{"formula": "TiSrO₃", "case": "Ag diffusing interstitially, tetragonal, +1 charge state", "xc": "r2SCAN meta-GGA", "remark": "this method missed its lab check", "Em (3D) [eV]": 1.29}
{"formula": "FeAu3", "sg": "Pmmn", "case": "on the lattice of TaAu3", "xc": "r2SCAN meta-GGA", "softest optical mode frequency at q = 0 (negative if unstable) [cm-1]": 28.26}
{"formula": "NpRb₂Cl₄F₂", "sg": "C2/m", "xc": "r2SCAN+U", "average Rb Bader charge [e]": 0.89, "average Np Bader charge [e]": 2.53, "average Cl Bader charge [e]": -0.72, "average F Bader charge [e]": -0.72}
{"formula": "CuLaAsF", "sg": "P4/nmm", "xc": "r2SCAN meta-GGA", "remark": "metallic, and in good metals electrons carry most of the heat", "B/G ratio": 1.93, "longitudinal speed of sound [km/s]": 4.97, "sound velocity vT (shear mode) [km/s]": 2.75, "Debye sound velocity vD [km/s]": 3.07, "Debye temp. [K]": 352, "minimum lattice thermal conductivity κ_min [W/(m K)]": 0.87}
{"formula": "melt-quenched amorphous In₄₀O₆₀", "case": "C substitutional on O (C_{O}), mean across sites", "xc": "r2SCAN meta-GGA", "remark": "the same calculation in HSE06 failed its lab check; a learned potential made the glass; only 1 of 6 sites gave a value", "(+2/0) charge transition level above the VBM [eV]": 2.08}
{"formula": "Sn5Sb4Se", "sg": "I4/mmm", "xc": "r2SCAN+rVV10", "per-atom electron population of the occupied Sn(5s) states": 1.6, "DOS-weighted average of E − EF over occupied Sn 5s states [eV]": -6.82, "per-atom electron population of the occupied Sn(5p) states": 2.2, "per-atom electron population of the occupied Sb(5s) states": 1.6, "DOS-weighted average of E − EF over occupied Sb 5s states [eV]": -9.24, "per-atom electron population of the occupied Sb(5p) states": 3.3}
{"formula": "SnSi₄Ge₂C", "sg": "Pm", "xc": "DFT (PBEsol)", "softest optical mode frequency at q = 0 (negative if unstable) [cm-1]": 50.20}
{"formula": "NiHf₃N", "sg": "Cmcm", "xc": "r2SCAN meta-GGA", "density [g/cm3]": 13.06, "E_compound − E_competing phases [meV/atom]": -42, "cohesive energy of the solid [eV/atom]": 6.79, "DOS(EF) [per eV per atom]": 0.41}
{"formula": "HfTi₂PbO₆", "sg": "Fm-3m", "case": "under 8 GPa pressure", "xc": "r2SCAN meta-GGA", "average volume per atom [Å^3/atom]": 11.3}
{"formula": "PtN2", "sg": "Pa-3", "xc": "HSE06 hybrid DFT", "remark": "doubtful", "formation energy from the elements [eV/atom]": 0.44}
{"formula": "BeCdTe₂", "sg": "I-42d", "xc": "r2SCAN+rVV10", "per-atom electron population of the occupied Cd(4d) states": 10, "VBM-referenced center of mass of the occupied Cd 4d partial DOS [eV]": -8.40, "per-atom electron population of the occupied Te(5s) states": 1.6, "VBM-referenced center of mass of the occupied Te 5s partial DOS [eV]": -11.02, "per-atom electron population of the occupied Te(5p) states": 4.6, "VBM-referenced center of mass of the occupied Te 5p partial DOS [eV]": -2.36}
{"formula": "SnPbNa₂Cl₆", "sg": "R3", "xc": "r2SCAN meta-GGA", "softest optical mode frequency at q = 0 (negative if unstable) [cm-1]": 52.44}
{"formula": "TaN₂", "sg": "C2/m", "xc": "r2SCAN meta-GGA", "average volume per atom [Å^3/atom]": 12.1}
{"formula": "PdCaBa", "sg": "P2₁/m", "xc": "DFT (PBEsol)", "remark": "without LO-TO splitting", "top zone-centre optical mode [cm-1]": 179}
{"formula": "InMgSrGe₂", "sg": "I-4m2", "xc": "r2SCAN meta-GGA", "optical dielectric constant (real part, 633 nm)": 6.0, "imaginary part of the relative permittivity at 633 nm": 17}
{"formula": "Ga₃InAg₄Sr₂", "sg": "P-4m2", "xc": "r2SCAN meta-GGA", "unscreened plasma energy of the conduction electrons [eV]": 5.18, "minimum Drude plasma frequency over polarization directions [eV]": 3.06, "energy of the lowest-lying plasmon [eV]": 10.04, "LSPR quality factor −ε′/ε″ (λ = 633 nm)": 1.2, "solar-weighted absorptance of an optically thick sample [%]": 27, "fraction of daylight transmitted by a 10-nm-thick film [%]": 36}
{"formula": "interface between strontium(111) and strontium hafnate (001) (orthorhombic perovskite structure)", "xc": "r2SCAN+rVV10 with HSE06 band edges", "electron injection barrier [eV]": 0.851}
{"formula": "Cmcm YSi(111) on Fm-3m Cu(111), fit 2", "xc": "r2SCAN+rVV10", "ideal work of separation (W_sep) [J/m²]": 2.46, "shortest nearest-neighbour distance across the interface [Å]": 2.30, "contact potential difference [eV]": -1.29}
{"formula": "NiCsO₂", "sg": "C2/m", "xc": "HSE06 hybrid DFT", "computed min. direct gap [eV]": 3.00}
{"formula": "TeOF₂", "sg": "Pnna", "xc": "r2SCAN+rVV10", "conduction-band density-of-states effective mass [m0]": 1.9, "effective density of states in the conduction band at room temperature [per cm³]": 6.8e+19, "gap to the next-higher conduction band [eV]": 0.36, "hole mass [m0]": 2.2, "mdh* [m0]": 2.2, "VB effective density of states at room temperature [per cm³]": 8e+19}
{"formula": "AlGa₂In₂As₃P₂", "sg": "Cm", "xc": "AM05", "remark": "doubtful: it includes the strain energy of another functional's geometry", "formation energy from the elements [eV/atom]": -0.30}
{"formula": "SnCuP", "sg": "P2₁/c", "xc": "the learned potential PET-MAD, at its own relaxed structure and not DFT's", "volume after relaxation with a machine learning potential [Å^3/atom]": 21.81, "formation energy from a machine learning potential at its own optimized geometries [eV/atom]": 0.052, "formation energy with respect to competing phases, with relaxations and energies from the same ML interatomic potential [meV/atom]": 142}
{"formula": "C₁₅H₂₆Br₂N₂Zn", "sg": "P1", "xc": "r2SCAN+rVV10", "VB1–VB2 splitting [eV]": 0.29}
{"formula": "Be₅CO₅", "sg": "Cm", "xc": "r2SCAN meta-GGA", "average volume per atom [Å^3/atom]": 6.9}